First-principles data

TiSiNbOx glass (Ti:Si:Nb = 47:31:22); r²SCAN+rVV10 (remark: a learned potential made the glass); vibrational entropy at 300 K: 2.03 k_B per atom; zero-point energy: 83.1 meV/atom